tetragonal LaYSb [I4/mmm, no. 139]
functional: r2SCAN+rVV10
modulus of the La atomic spin moment with SO coupling: 0.31 Bohr magnetons
modulus of the Y atomic spin moment with SO coupling: 0.45 Bohr magnetons
net spin magnetisation including spin-orbit coupling: 1.52 μB per formula unit

orthorhombic Ba3PdAg [Cmcm, no. 63]
functional: DFT (r2SCAN)
D(E_F): 0.68 per eV per atom

hexagonal Ti6Sn2Sb [P-62m, no. 189]
functional: DFT (r2SCAN)
unscreened free-electron (Drude) plasma energy: 1.97 eV
lowest unscreened intraband plasma energy over electric-field directions: 1.28 eV
first (lowest) plasmon energy: 16.59 eV
−Re(ε)/Im(ε) at a wavelength of 633 nm: 0.06
α_s (opaque sample): 45 %
luminous transmittance of a 10 nm thick film: 30 %

tetragonal Mg5Ga4Ge [P4/mmm, no. 123]
functional: DFT (r2SCAN)
intraband plasma frequency: 8.98 eV
RMS Fermi velocity: 13.1 ×10⁵ m/s
λ × ρ_0: 8.44 ×10⁻¹⁶ Ω m²
smallest principal plasma frequency: 7.47 eV
maximum plasma energy ħω_p: 9.65 eV
product of bulk resistivity and mean free path (ρ_0λ) along the optimal axis: 7.59 ×10⁻¹⁶ Ω m²